compound & space group & theory & result \\
\hline
monoclinic As$_3$B$_2$In$_2$P & Cm & PBEsol & cell volume V (16 atoms) 309.6 Å³; volume per atom 19.35 Å³ \\
rhombohedral Bi$_2$K$_2$Li$_2$Sr & R$\bar{3}$m & HSE06+D3 & cell volume V (hexagonal axes) 621.8 Å³; number of formula units Z 3 \\
trigonal Br$_{16}$Cd$_3$MgSb$_8$Si$_2$ & P$\bar{3}$m1 & r2SCAN+rVV10 & cell volume V 1967 Å³; number of formula units Z 2; volume per atom 32.78 Å³ \\
tetragonal CaSnTe$_2$ & P4/mmm & PET-MAD-S 1.6 (machine-learned potential) & cell volume V (4 atoms) 129.4 Å³ \\
tetragonal CsO2 & I4/mmm & PBEsol & cell volume V 133.5 Å³; number of atoms in the cell 6 \\
monoclinic HRbS & P2$_1$/m & LDA & cell volume V 141.0 Å³; number of atoms in the cell 6 \\
MoSi2-type PdTi$_2$ & I4/mmm & r²SCAN & cell volume V 95.81 Å³; number of atoms in the cell 6 \\
monoclinic CsS$_2$Sb & P2$_1$/c & HSE06+D3 & cell volume V 491.2 Å³; number of atoms in the cell 16 \\
hexagonal O$_2$Sn & P6$_2$22 & PBE & cell volume V 209.1 Å³; number of formula units Z 3 \\
Sn3O4 & Aea2 & r²SCAN & cell volume V 469.6 Å³; number of atoms in the cell 28; volume per atom 16.77 Å³ \\
tetragonal Ga$_2$GeMgN$_4$ & I$\bar{4}$ & PBE & cell volume V (Z = 2) 193.5 Å³ \\
TaRu2Al & P4/mmm & LAK & cell volume V (Z = 1) 60.21 Å³ \\
monoclinic MgPd$_8$Ti$_2$ & C2/m & r²SCAN & cell volume V 334.0 Å³; number of formula units Z 2 \\
hexagonal AgGe & P6/mmm & SCAN & cell volume V 120.6 Å³; number of atoms in the cell 6 \\
rhombohedral F$_6$HfNi & R$\bar{3}$ & r2SCAN+U & cell volume V (hexagonal axes) 340.1 Å³; number of formula units Z 3 \\
Na3BiO4 & Cmmm & PET-OMat-S (machine-learned potential) & cell volume V 217.4 Å³; number of formula units Z 2 \\
orthorhombic O$_3$ZnZr & Pnma & optB88-vdW & cell volume V 234.2 Å³; number of formula units Z 4 \\
double perovskite MoO$_6$Sr$_2$Zn & I4/m & PBE & cell volume V 257.1 Å³; number of atoms in the cell 20 \\
monoclinic Ge$_3$Pb & C2/m & PBEsol & cell volume V (16 atoms) 432.4 Å³ \\
NiHfO3 & R3c & r2SCAN+U & cell volume V (hexagonal axes, Z = 6) 337.2 Å³; volume per atom 11.24 Å³ \\
tetragonal GeLi$_2$Ni$_4$Si & P4/mmm & r²SCAN & cell volume V (8 atoms) 85.60 Å³ \\
trigonal N$_{10}$Nb$_{11}$Pt$_2$ & P3m1 & r²SCAN & cell volume V 270.2 Å³; number of formula units Z 1; volume per atom 11.75 Å³ \\
tetragonal TiZnZr & I4mm & PBEsol & cell volume V (Z = 2) 106.2 Å³; volume per atom 17.70 Å³ \\
Nb8Cu & I4/mmm & PBEsol & cell volume V 304.1 Å³; number of atoms in the cell 18 \\